| Crystal | Symmetry | Functional | Spectral reflectance R(λ) at 450 nm [%] | Spectral reflectance R(λ) at 550 nm [%] | Spectral reflectance R(λ) at 633 nm [%] | Spectral reflectance R(λ) at 650 nm [%] |
|---|---|---|---|---|---|---|
| Sr2Rh3AgSb4 | P-4m2, #115 | DFT-r2SCAN | 29 | 45 | 53 | 55 |
| ordered IrSn0.75Ge0.25 | Pm, #6 | DFT-r2SCAN | 49 | 52 | 54 | 55 |
| CaNiCu2 | R-3m, #166 | DFT-r2SCAN | 57 | 59 | 58 | 59 |
| Ta2Fe3Si | P63/mmc, #194 | DFT-r2SCAN | 57 | 53 | 57 | 57 |
| ZrCoRuSn | F-43m, #216 | DFT-r2SCAN | 47 | 49 | 42 | 41 |
| kappa-Co3AlC | Pm-3m, #221 | DFT-r2SCAN | 47 | 51 | 56 | 57 |